First-principles data

At the DFT (r2SCAN) level, HgZn2Si3As6 (Fdd2) shows an electronic permittivity by r2SCAN of 12.26.
According to DFT (r2SCAN), Ba1 In4 Pd2 Sr1 (No. 38) has a shear modulus of 23.0 GPa, a Young's modulus of 59.2 GPa, a Poisson ratio of 0.29, a density of 7.16 g/cm³, a hydrostatic bulk modulus of 41.5 GPa and a universal anisotropy index of 1.2.
At the r²SCAN+rVV10 level, Cs1 Mn1 Pa1 Se4 (No. 11) shows an energy of formation of -1.37 eV/atom.
According to hybrid DFT (HSE06), Np1 S6 Sr2 Tl3 (No. 12) has a calculated band gap of 1.34 eV.
At the SevenNet-0 (machine-learned potential) level, Lu2 Si1 Zn1 (No. 123) shows a volume of 20.2 Å³/atom.
At the r²SCAN shifted to the HSE06 gap level, MgAu2(SO4)4 (Fdd2) shows a refractive index at long wavelengths of 1.85, an electronic permittivity of 3.41, a refractive index at 589 nm of 1.92, a birefringence at long wavelengths of 0.273, a birefringence at 589 nm of 0.347 and a Abbe number of 14.
According to DFT (r2SCAN), Au2 Ni9 O13 (No. 8) (remark: the magnetic order is undecided) has a largest atomic moment of 1.58 μB, a magnetisation of 0.04 T, a size of the spin polarisation at Fermi level of 7 % and a lead of parallel spins over the best other order of -47 meV per magnetic atom.
According to DFT (r2SCAN), Be2 S1 Se1 (No. 115) (remark: without LO-TO splitting) has a top optical phonon of 635 cm-1.